Calculations on HfNbB₄ in Immm with RPBE yield a unit-cell volume (12 atoms) of 117.4 Å³.

Calculations on C₂₈H₂₀N₂ in P-1 with r2SCAN+rVV10 yield a unit-cell volume of 469.0 Å³ and a number of formula units Z of 1.

Calculations on Mn₂V₂Cr₃Ru in Pmmm with rMS-RPBEl (remark: doubtful) yield a unit-cell volume of 103.7 Å³, a number of atoms in the cell of 8 and a volume per atom of 12.96 Å³.

Calculations on HgGa₂Te₂Cl₄ in P2/m with optB86b-vdW yield a unit-cell volume (Z = 1) of 268.7 Å³.

Calculations on MoCu5 in Cm with DFT-r2SCAN yield a unit-cell volume of 148.9 Å³ and a number of formula units Z of 2.

With DFT-PBE, we obtain for Ti₂N₂O in Cc a unit-cell volume of 212.9 Å³ and a number of atoms in the cell of 20.

With r2SCAN+D3(BJ), we obtain for BiAt3 in R-3 a unit-cell volume (hexagonal axes) of 1105 Å³ and a number of formula units Z of 6.

With r2SCAN+rVV10, we obtain for Cs₂SrI₂Cl₂ in I4/mmm a unit-cell volume of 604.1 Å³ and a number of formula units Z of 2.

Calculations on K₂AuF in R-3m with DFT-HSE06 yield a unit-cell volume (hexagonal axes, 12 atoms) of 329.2 Å³.

With vdW-DF3-opt2, we obtain for Cs₅Ag₂Cl₄ in I4/mmm a unit-cell volume of 726.0 Å³ and a number of formula units Z of 2.

With DFT-r2SCAN, we obtain for Ti₂Nb₃Co₄CuGe₄Si in I-4m2 a unit-cell volume of 450.6 Å³ and a number of formula units Z of 2.

With DFT-r2SCAN, we obtain for La2Ti2SiO9 in C2/m a unit-cell volume of 698.3 Å³, a number of formula units Z of 4 and a volume per atom of 12.47 Å³.